- Pd3Sn in which Fe and Ga respectively replace 5 of 15 Pd and 2 of 5 Sn atoms: r²SCAN (remark: it fails the test of stability) relative volume of formation -9.02 %, ΔH_f -0.331 eV/atom, ΔE vs. competing phases 0.12 eV/atom
- CuAu-ordered Ga2SbAs: r2SCAN+rVV10, quasi-harmonic to first order, at constant pressure, with the electrons' part, if any r2SCAN isobaric heat capacity at 300 K 94.4 J/(mol K)
- NaLi4F5 (R-3m): r2SCAN, harmonic, at constant volume harmonic heat capacity C_V at 298 K (r2SCAN) 206 J/(mol K)
- Rh5ZnB2 (Immm): r²SCAN hull distance 28 meV per atom, cohesive energy (E_coh) 5.46 eV/atom, electronic DOS g(E_F) 0.68 per eV per atom, γ_bare 12.80 mJ/(mol K²), mass per unit volume 10.29 g/cm³
- HfO2 (P21/m): PET-MAD, harmonic, on a structure that the potential relaxed and DFT didn't upper edge divided by lower edge of the lowest-frequency gap in the phonon spectrum computed with a machine-learning force field (1 without a gap) 1, E_ZP (ML potential) 69.5 meV per atom, harmonic lattice entropy at 298 K from ML force field phonons 56.1 J/(mol K) [observed: HfO2 (monoclinic, P21/c): standard entropy 14.18 cal/(mol K) (298 K)]
- AlIn5N6 (R3): r²SCAN lowest zone-center optical phonon frequency (negative if imaginary) 92.98 cm^-1, average linear thermal expansion coefficient at 300 K 3.615 ppm/°C, Grüneisen parameter at 300 K 0.756, isobaric heat capacity at 300 K 226.1 J/(mol K), entropy (298.15 K) 242.8 J/(mol K)
- NbFeGa (Imma): r²SCAN hull distance 22 meV per atom, cohesive energy (E_coh) 4.93 eV/atom, electronic DOS g(E_F) 0.54 per eV per atom, γ_bare 3.84 mJ/(mol K²), mass per unit volume 8.39 g/cm³
- Ni2BiS (I-42d): r²SCAN hull distance 84 meV per atom, cohesive energy (E_coh) 3.83 eV/atom, electronic DOS g(E_F) 0.31 per eV per atom, γ_bare 2.88 mJ/(mol K²), mass per unit volume 8.26 g/cm³, formation energy per atom including spin-orbit coupling -0.181 eV/atom
- Sc2ZrNi4Si4 (Immm): r²SCAN hull distance 0.0 meV per atom, cohesive energy (E_coh) 5.52 eV/atom, electronic DOS g(E_F) 0.52 per eV per atom, γ_bare 13.4 mJ/(mol K²), mass per unit volume 5.68 g/cm³
- Cs2Bi3 (Fmmm): r2SCAN+rVV10 hull distance 18 meV per atom, cohesive energy (E_coh) 2.27 eV/atom, electronic DOS g(E_F) 0.05 per eV per atom, γ_bare 0.60 mJ/(mol K²), mass per unit volume 6.41 g/cm³, formation energy per atom including spin-orbit coupling -0.465 eV/atom
- La6Mg23Ir (Fm-3m): r²SCAN hull distance 0.0 meV per atom, cohesive energy (E_coh) 2.52 eV/atom, electronic DOS g(E_F) 0.86 per eV per atom, γ_bare 60.9 mJ/(mol K²), mass per unit volume 3.35 g/cm³, formation energy per atom including spin-orbit coupling -0.181 eV/atom
- CrMn2Fe (P4/mmm): r²SCAN hull distance 52 meV per atom, cohesive energy (E_coh) 3.60 eV/atom, electronic DOS g(E_F) 0.48 per eV per atom, γ_bare 4.48 mJ/(mol K²), mass per unit volume 7.26 g/cm³